According to r2SCAN meta-GGA, Sr2PbZr3O9 (Pnma) has a ΔHf of -3.30 eV/atom. At the r2SCAN meta-GGA level, orthorhombic Pt5IrV2 (Amm2) shows a vanadium 3d occupation number per atom of 3.8, an EF-referenced center of mass of the occupied V 3d partial DOS of -2.48 eV, an iridium 5d occupation number per atom of 7.9, an EF-referenced center of mass of the occupied Ir 5d partial DOS of -3.42 eV, a platinum 5d occupation number per atom of 8.9 and an EF-referenced center of mass of the occupied Pt 5d partial DOS of -4.06 eV. At the DFT (PBEsol) level, LuHf3Pd4 (Cm) shows a cell volume per atom of 18.6 Å^3/atom. At the r2SCAN+rVV10 level, C8H16Cl2N2OPtS (P-1) shows a cell volume per atom of 10.0 Å^3/atom. According to r2SCAN meta-GGA, trigonal Ti4La4BaO15 (P-3c1) has a Bader volume averaged over Ba sites of 19.8 Å³, a Bader volume averaged over La sites of 17.4 Å³, a Bader volume averaged over Ti sites of 6.9 Å³ and a Bader volume averaged over O sites of 12.1 Å³. At the r2SCAN meta-GGA level, tetragonal Sn2Al2Ba (P4/nmm) shows a Re(ε) at 633 nm of 8.6 and an imaginary part of the dielectric constant at a wavelength of 633 nm of 21. At the r2SCAN with HSE06 band edges level, In on Y's site in YInF6 (Fm-3m) shows an acceptor level (0/−1) above Ev of 7.71 eV and an acceptor level (0/−1) below Ec of 0.58 eV. According to r2SCAN meta-GGA, MgZr6Rh5 (Immm) has a distance between the nearest zirconium and rhodium atoms of 2.66 Å and a distance between the nearest magnesium and zirconium atoms of 2.88 Å.